Calculated properties

HfZrTi<sub>2</sub>Sb<sub>2</sub> [I4mm, #107] was studied in r²SCAN, where its ratio of the second-greatest to the greatest of the three principal plasma energies equals 0.92, its share of sunlight that a flat surface absorbs equals 46 %, its transmittance of daylight through a film 200 nm thick equals 0.00 %, its plasmonic quality −ε1/ε2 at 555 nm equals 0.00, its reflectance at 555 nm equals 48 % and its contrast of the reflectance between polarisations at 555 nm equals 9 points.

Within r²SCAN, HgSbP [P3m1, #156] is found to have a ratio of the second-greatest to the greatest of the three principal plasma energies of 0.83, a share of sunlight that a flat surface absorbs of 41 %, a plasmonic quality −ε1/ε2 at 1064 nm of 0.08, a reflectance at 1064 nm of 53 % and a contrast of the reflectance between polarisations at 1064 nm of 17 points.